First-principles data

## amorphous (ZrO2)0.9(TiO2)0.1
r²SCAN+rVV10 results
remark: a learned potential made the glass
Cahill-Pohl minimum thermal conductivity at 300 K: 1.1 W/(m K)
Cahill-Pohl minimum thermal conductivity at high temperature: 1.3 W/(m K)
longitudinal speed of sound: 6.11 km/s
transverse speed of sound: 3.21 km/s

## monoclinic Ba6Sb2AsI3 [C2/m, no. 12]
r²SCAN+rVV10 results
nearest neighbours (Ba–As): 3.28 Å
nearest neighbours (Ba–Sb): 3.41 Å
nearest neighbours (Ba–I): 3.67 Å